Calculated properties

Calculations on Sr₃AuSn₃ in C2/m with r2SCAN yield a Bader partial charge averaged over Sr sites of 1.36 e, a Bader partial charge averaged over Au sites of -1.18 e and a Bader partial charge averaged over Sn sites of -0.97 e.

With PBEsol, we obtain for FeTi2Si2 in Immm (remark: without LO-TO splitting) a highest phonon wavenumber at q = 0 (without LO–TO splitting) of 504 1/cm.

With r²SCAN+rVV10, we obtain for Cd2Sn2SbAs3 in C2 (at 300 K) a frequency ω at which the normalized cumulative κ_L of 100 nm grains reaches 50% of 42 1/cm and a frequency ω at which the normalized cumulative κ_L of 100 nm grains reaches 90% of 104 1/cm.

With r2SCAN, we obtain for ScTaSi₂O₈ in I4̄m2 (calculated at 300 K) an upper cut-off frequency enclosing 50% of the integrated spectral thermal conductivity κ(ω) of 94 1/cm and an upper cut-off frequency enclosing 90% of the integrated spectral thermal conductivity κ(ω) of 255 1/cm.

With r²SCAN+rVV10, we obtain for CsCdInI₄ in P2₁/m an electric field gradient (EFG) V_zz at indium nuclei of -3.38 ×10²¹ V/m², an EFG asymmetry parameter η at the In site of 0.56, an absolute value of the nuclear quadrupole coupling constant of indium of 63.1 MHz and a position of the highest-frequency peak in the indium NQR spectrum of 10.2 MHz.

With r2SCAN, we obtain for Pd₃Cu₃Zn₂Al₄ in P3̄m1 a mean atomic volume of 13.5 Å³/atom.

With HSE06, we obtain for GaSb₃(PO₄)₆ in R3 an optical dielectric constant of 2.70, a refr. index of 1.64, a birefringence Δn of 0.006, a below-bandgap Fresnel reflectance of 0.059 and an electronic part of the polarisability (α_el) of 38.0 Å³ per formula unit.

Calculations on Fe2Mn in C2/m (+1.5% uniaxial strain along [010]) with PBEsol+DMFT yield a maximum long-time d-shell magnetic moment in the paramagnetic phase of 0.792 μ_B, a maximum short-time (τ = 0) d-shell moment of 2.213 μ_B and a QP mass enhancement of 2.013.

With r2SCAN, we obtain for Sr2Au in Pnma an unscreened Drude plasma frequency ħω_p of 2.31 eV, a smallest principal value of unscreened ħω_p of 1.97 eV, an energy of the lowest-lying plasmon of 3.47 eV, a width of the transparency window above the plasmon of 0.00 eV, a Q_LSP (−ε′/ε″) at 633 nm of 0.76 and a solar absorptivity of the opaque material of 38 %.

With r²SCAN+rVV10, we obtain for WSi₂ (001) with a polar orthorhombic ZrO₂ (100) overlayer (remark: carriers leaked into the film; an idealized interface; this method failed its lab check) a static (relaxed-ion) inverse interfacial capacitance of 0.3 m²/F and an added EOT (electronic + ionic response) of 0.1 Å.

Calculations on the point defect Sᵢ in CdBeS₂ in I4̄2d (in the growth limit that most favours this defect) with r²SCAN with HSE06 band edges yield a formation energy with the Fermi level at midgap of 2.19 eV.

Calculations on SrCa₄Si₂ in I4/mmm with r2SCAN (remark: the magnetic order is undecided) yield a magnetic moment per atom of 0.02 Bohr magnetons per atom.

With r2SCAN, we obtain for Na₃AlP₂ in Ibam (calculated at 300 K) a cubic anharmonic force as a percentage of the harmonic force at classical thermal displacements of 22, a percentage of the inverse lifetime of heat-carrying phonons due to four-phonon collisions of 19 and a percentage contribution of tunneling to thermal conductivity of 22.

Calculations on ScTiRh₆ in P4/mmm with r2SCAN yield a 3d-projected local density of states at the Fermi level per eV per scandium atom of 0.52, a 3d-projected local density of states at the Fermi level per eV per titanium atom of 0.78 and a 4d-projected local density of states at the Fermi level per eV per rhodium atom of 0.77.

Calculations on Na₃YCr₂S₆ in C2/m with r2SCAN yield an a-axis hole effective mass of 5.7 m₀ and a hole effective mass along [010] of 6.0 m₀.

With HSE06, we obtain for Ga₆As₅Sb in Pm (remark: doubtful: it includes the strain energy of another functional's geometry) a formation enthalpy of -0.42 eV atom⁻¹.

Calculations on SrCa₂SbN in P4/mmm with r2SCAN (remark: without LO-TO splitting) yield a highest phonon wavenumber at q = 0 (without LO–TO splitting) of 324 1/cm.

Calculations on Sc₂Rh₆B in Fm3̄m with r2SCAN yield a magnetic moment per atom of 0.00 Bohr magnetons per atom.

With r2SCAN, we obtain for Mg2Pd3O8 in C2/m (at 300 K) a median group velocity of heat-carrying phonons along the direction of highest thermal conductivity of 3.1 km s⁻¹ and a median lifetime of heat-carrying phonons along the direction of highest thermal conductivity of 28 ps.

With r²SCAN+D3(BJ), we obtain for selenium(VI) fluoride in Im3̄m (at p = 6 GPa) an elastic stiffness coefficient c11 of 163.9 GPa, an elastic stiffness coefficient c12 of 12.94 GPa and an elastic stiffness coefficient c44 of -6.84 GPa.

With r²SCAN+rVV10, we obtain for C₂₈H₃₄CuN₄O₆ in P1̄ a bulk elastic modulus of 14 GPa.

Calculations on the point defect Nb_Hf in Hf₂N₂S in P3̄m1 with HSE06 (remark: further charges may be stable) yield an E(+1/0) - E_VBM of 1.67 eV and an E_CBM - E(+1/0) of 0.09 eV.

Calculations on Sr4AsNTe in Cmcm with r²SCAN + spin-orbit coupling (remark: The undoped crystal's own electrons and holes change the coefficient by 10 μV/K or more up to 10¹⁹ per cm³ at 900 K, and the second set's often at heavier doping and lower temperature too. Those values hang on the gap, and on giving electrons and holes the same relaxation time. r2SCAN usually makes a gap too narrow. HSE06 gives these bands a gap of 1.13 eV) yield a carrier concentration n = p in the undoped material at 600 K of 5.8e+16 cm⁻³ and a carrier concentration n = p in the undoped material at 900 K of 1e+18 cm⁻³.

Calculations on CH₅ClNO₃PZn in P2₁/c with r²SCAN+rVV10 (remark: without LO-TO splitting) yield a highest phonon wavenumber at q = 0 (without LO–TO splitting) of 3386 1/cm.